- Sr2GeO4 (space group Ama2): r2SCAN meta-GGA frequency of the lowest Γ-point optical mode (negative values denote imaginary frequencies) 71.66 cm⁻¹, ε∞ (isotropic average) 3.171, directionally averaged long-wavelength refractive index 1.781
- ReMoS3Te (space group P3m1): r2SCAN+D3(BJ) frequency of the lowest Γ-point optical mode (negative values denote imaginary frequencies) 25.79 cm⁻¹
- AlB3P2Sb2 (space group Cmm2): r2SCAN meta-GGA frequency of the lowest Γ-point optical mode (negative values denote imaginary frequencies) 110.9 cm⁻¹
- ZrTaNiSi3 (space group Amm2): DFT (PBEsol) frequency of the lowest Γ-point optical mode (negative values denote imaginary frequencies) 128.0 cm⁻¹
- ordered Hf1.5Ti0.5Pd (space group P4mm), -2.4% isotropic strain within the (001) plane: r2SCAN meta-GGA frequency of the lowest Γ-point optical mode (negative values denote imaginary frequencies) 61.41 cm⁻¹
- CdGa2Se2 (space group R-3m): DFT (PBEsol) frequency of the lowest Γ-point optical mode (negative values denote imaginary frequencies) 11.22 cm⁻¹
- theta-Al2O3 (space group C2/m), +2% isotropic strain within the (001) plane: DFT (PBEsol) frequency of the lowest Γ-point optical mode (negative values denote imaginary frequencies) 186.2 cm⁻¹, ε∞ (isotropic average) 3.220, directionally averaged long-wavelength refractive index 1.794 [lab value: unstrained Al2O3 (phase not stated): electronic permittivity = 3.13 (square of refractive index), refractive index = 1.77 (artificial alumina, 99.98% pure)]
- HfTi2Re (space group Immm): DFT (PBEsol) frequency of the lowest Γ-point optical mode (negative values denote imaginary frequencies) 111.7 cm⁻¹